copper chromium sulfide (CuCr₅S₈) (space group #216)
functional: r2SCAN meta-GGA
magnetic moment: 15.00 μB/formula unit

potassium iron cobalt arsenide (KFe₂Co₂As₄) (space group #10)
functional: r2SCAN meta-GGA
remark: the magnetic order is undecided
net magnetic moment: 0.00 μB/formula unit

silver tantalum tungsten oxide (AgTaWO₆) (space group #146)
functional: r2SCAN meta-GGA
magnetic moment: 0.00 μB/formula unit

NdYBI₈ (space group #5)
functional: r2SCAN meta-GGA
remark: 4f moments left out
total magnetization per formula unit: 0.00 Bohr magnetons

Lu₃B₅O₁₂ (space group #53)
functional: r2SCAN meta-GGA
magnetic moment per formula unit: 0.00 μB

KMnOSe (space group #129)
functional: DFT (PBEsol)
remark: not the ground state
total spin moment: 4.00 μB per formula unit

calcium osmium germanide (CaOs₂Ge₂) (space group #139)
functional: r2SCAN meta-GGA
net magnetic moment: 0.00 μB per formula unit

calcium cadmium sulfide (CaCdS₂) (space group #123)
functional: r2SCAN meta-GGA
net magnetic moment: 0.00 μB/formula unit

copper hafnium vanadium oxide (CuHf₂V₆O₁₈) (space group #2)
functional: HSE06 hybrid DFT
net magnetic moment: 0.00 μB/formula unit

calcium gadolinium oxide (CaGd₄O₇) (space group #2)
functional: r2SCAN meta-GGA
magnetic moment: 3.50 μB/formula unit

intermetallic Mn₃CuPtNi₇ (space group #47)
functional: AM05
remark: another spin order may be lower
total magnetization: 13.34 μB per formula unit

strontium cyanate (space group #161)
functional: r2SCAN meta-GGA
magnetic moment: 0.00 μB per formula unit